vdW-DF3-opt2 run on trigonal Al5 Zn1 (space group P3̄m1) finished: total spin moment = 0.00 μB per formula unit
DFT-PBE run on hexagonal Sn3 Y5 (space group P6₃/mcm) finished: total spin moment = 0.00 μB per formula unit
optB88-vdW run on trigonal NiPO₄ (nickel(III) phosphate) (space group P3₁21) finished: total spin moment = 3.0 μB per formula unit
WC run on cubic Co2 Fe1 Si1 (space group Fm3̄m) finished: total spin moment = 5.23 μB per formula unit
r²SCAN+rVV10 run on monoclinic O3 S1 Te2 (space group P2₁) finished: total spin moment = 0.00 μB per formula unit
r²SCAN+rVV10 run on trigonal O6 Sn1 V2 (space group P3̄1m) finished: total spin moment = 2.00 μB per formula unit
DFT-r2SCAN run on Mn3IrSi (space group P213) finished: total spin moment = 3.40 μB per formula unit
DFT-r2SCAN run on cubic Ge1 Mn3 N1 (space group Pm3̄m) finished: total spin moment = 3.61 μB per formula unit
DFT-r2SCAN run on Sr3Sn (space group Pm-3m) finished: total spin moment = 0.00 μB per formula unit
DFT-r2SCAN run on Mo24Se31 (space group R3) (remark: the magnetic order is undecided) finished: total spin moment = 2.08 μB per formula unit
vdW-DF3-opt2 run on L12 LuPt₃ finished: total spin moment = 0.00 μB per formula unit
r²SCAN+D3 run on B2 YRh finished: total spin moment = 0.00 μB per formula unit
DFT-HSE06 run on hexagonal NpI₃ (neptunium triiodide) (space group P6₃/m) (remark: not the ground state) finished: total spin moment = 4.0 μB per formula unit
BEEF-vdW run on monoclinic Mn1 Si3 Sn3 V2 (space group C2) (remark: another spin order may be lower) finished: total spin moment = 0.99 μB per formula unit
DFT-r2SCAN run on monoclinic Bi1 H1 La4 O9 S3 (space group Cc) finished: total spin moment = 0.00 μB per formula unit
DFT-PBEsol run on tetragonal Co1 Ga4 Sc5 (space group P4/mmm) finished: total spin moment = 0.60 μB per formula unit
r²SCAN+U run on Cu5Co2O7 (space group C2/m) finished: total spin moment = 0.00 μB per formula unit
r²SCANh run on orthorhombic N8 Si5 Sr2 (space group Pmn2₁) finished: total spin moment = 0.00 μB per formula unit
DFT-r2SCAN run on orthorhombic As2 Ga1 Ni5 (space group Immm) finished: total spin moment = 0.00 μB per formula unit
DFT-r2SCAN run on monoclinic Al1 O4 Ru1 (space group P2₁/c) finished: total spin moment = 0.00 μB per formula unit
DFT-PBEsol run on hexagonal Al1 Co5 (space group P6̄2m) finished: total spin moment = 6.63 μB per formula unit
r²SCAN+rVV10 run on ilmenite-type zinc metatitanate (space group R3̄) finished: total spin moment = 0.00 μB per formula unit
DFT-PBEsol run on orthorhombic Cr1 N4 Ti1 Zr2 (space group Imma) (remark: another spin order may be lower) finished: total spin moment = 1.35 μB per formula unit
DFT-r2SCAN run on cubic Ge1 Ta1 (space group P2₁3) finished: total spin moment = 0.00 μB per formula unit
r²SCAN+rVV10 run on rhombohedral Mg1 Sb3 Zn3 (space group R3̄) finished: total spin moment = 0.00 μB per formula unit
MS2 run on rhombohedral Al1 Co1 (space group R3̄m) (remark: another spin order may be lower) finished: total spin moment = 0.82 μB per formula unit
DFT-r2SCAN run on tetragonal Ca3 N4 U1 (space group I4/mmm) finished: total spin moment = 0.00 μB per formula unit
DFT-r2SCAN run on tetragonal Li2 Mn3 O4 (space group P4̄) finished: total spin moment = 0.00 μB per formula unit
DFT-r2SCAN run on tetragonal In5 Rh6 Ta1 (space group P4/mmm) finished: total spin moment = 0.00 μB per formula unit
r²SCAN+rVV10 run on rhombohedral Al1 In1 Te3 (space group R3m) finished: total spin moment = 0.00 μB per formula unit
r²SCAN+rVV10 run on rhombohedral Ir2 Se3 Te3 (space group R3̄) finished: total spin moment = 0.00 μB per formula unit
PBE+U run on monoclinic Fe2 Li5 O12 V5 (space group C2) (remark: another spin order may be lower) finished: total spin moment = 1.99 μB per formula unit